At the DFT (LDA) level, orthorhombic AsGaIn<sub>3</sub>P<sub>3</sub> in Amm2, No. 38 (+3% biaxial strain parallel to (001)) shows an energy relative to the unstrained cell of 12.57 meV/atom and a mean in-plane stress, positive in tension of 2.696 GPa. According to DFT-PBEsol, tetragonal As<sub>5</sub>BGa<sub>2</sub>In<sub>2</sub> in I-4m2, No. 119 (under uniaxial strain of +4.5% in the [110] direction) has an energy relative to the unstrained cell of 9.764 meV/atom and a uniaxial stress, positive in tension of 3.231 GPa. According to DFT-PBEsol, Ca3V2O8 in C2/m (-2.25% uniaxial strain along [010]) has an energy relative to the unstrained cell of 2.419 meV/atom and a uniaxial stress, positive in tension of -2.618 GPa. At the PET-OMat-S (machine-learned potential) level, Sr3RuO6 in C2/m (-0.5% uniaxial strain along [100]) shows an energy relative to the unstrained cell of 0.156 meV/atom and a uniaxial stress, positive in tension of -0.666 GPa.